Calculations on ilmenite-type lithium metaarsenate (for T = 300 K) with r²SCAN yield a frequency below which heat is carried (50%) of 101 cm-1 and a frequency below which heat is carried (90%) of 200 cm-1.
With r²SCAN, we obtain for Hf2IrGa2 (#128) a states at Fermi level with spin-orbit coupling of 0.13 per eV per atom.
Calculations on Ba4LaNd3N4 (#107) with MACE-MPA-0 (machine-learned potential) yield a highest zone-centre vibration of the computed cell of 579.9 cm⁻¹.
With r²SCAN, we obtain for LaPt2Al2 (#129) a mean Bader basin volume (La) of 21.1 Å³, a mean Bader basin volume (Pt) of 30.8 Å³ and a mean Bader basin volume (Al) of 7.4 Å³.